{"formula": "Mn3Pt", "sg": "P-4m2", "xc": "SevenNet-0 (machine-learned potential)", "remark": "doubtful", "unit cell volume [Å³]": 51.04, "number of atoms in the cell": 4, "volume per atom [Å³]": 12.76}